[r²SCAN+rVV10] YMgAsSe (space group Pmmn, orthorhombic): bulk modulus B0 = 73 GPa
[DFT (r2SCAN)] Sc2PdAg (space group P4/mmm, tetragonal): dip position in the reflection spectrum = 470 nm, reflectance at the local minimum of the reflection spectrum = 24 %